DFT results

Crystal; Symmetry; Method; Magnetic moment [μB/formula unit]
manganese telluride (MnTe2); P-3m1; rVV10; 3.09
intermetallic Co7Al12; P-1; r2SCAN meta-GGA; 0.00